Calculated properties

1. Hg1 I8 Tl2 (C2/m, No. 12): r2SCAN+rVV10 cell volume V 919.4 Å³, number of atoms in the cell 22, volume per atom 41.79 Å³
2. Cu6 Na1 O8 (Fm-3m, No. 225): r2SCAN meta-GGA cell volume V (Z = 4) 735.6 Å³, volume per atom 12.26 Å³